Within DFT-HSE06, SrCa8Sb6 [R-3] is found to have a theoretical least direct gap of 2.01 eV, a theoretical band gap with spin-orbit coupling of 1.47 eV and a theoretical least direct gap with spin-orbit coupling of 1.95 eV.
Within DFT-HSE06, monoclinic BaSrH2F6 [C2/c] is found to have a theoretical least direct gap of 9.14 eV and a theoretical band gap with spin-orbit coupling of 9.12 eV.
Within DFT-HSE06, tetragonal KCeTiO4 (potassium cerium titanium oxide) [P4/nmm] is found to have a theoretical least direct gap of 1.77 eV.
monoclinic CeTeO5 [C2/c] was studied in DFT-HSE06, where its theoretical least direct gap equals 3.10 eV, its theoretical band gap with spin-orbit coupling equals 2.94 eV and its theoretical least direct gap with spin-orbit coupling equals 3.00 eV.
CsIn3F10 [Pmma] was studied in DFT-HSE06, where its theoretical least direct gap equals 6.07 eV and its theoretical band gap with spin-orbit coupling equals 6.07 eV.
Within HSEsol, cubic Fr2KInCl6 (francium potassium indium chloride) [Fm-3m] is found to have a theoretical least direct gap of 5.09 eV, a density of 4.14 g/cm³ and an energy above competing phases of -17 meV/atom.
Within DFT-HSE06, C19H11Br2NO [P-1] is found to have a theoretical least direct gap of 3.47 eV and a theoretical band gap with spin-orbit coupling of 3.46 eV.
monoclinic HgZnTe2 (mercury zinc telluride) [Cm] was studied in DFT-HSE06, where its theoretical least direct gap equals 0.97 eV, its theoretical band gap with spin-orbit coupling equals 0.69 eV and its theoretical least direct gap with spin-orbit coupling equals 0.69 eV.
Within DFT-HSE06, C24H20CdN10O6 [P-1] is found to have a theoretical least direct gap of 2.88 eV and a theoretical band gap with spin-orbit coupling of 2.84 eV.
Within DFT-HSE06, rhombohedral Ni3TiSb2(PO4)6 [R3] is found to have a theoretical least direct gap of 2.57 eV and a theoretical band gap with spin-orbit coupling of 2.47 eV.
monoclinic ScPuI4 (scandium plutonium iodide) [P2/m] was studied in DFT-HSE06, where its theoretical least direct gap equals 0.55 eV.
KNa2DyCl6 [R3] was studied in DFT-HSE06 (remark: 4f levels left out), where its theoretical least direct gap equals 6.97 eV.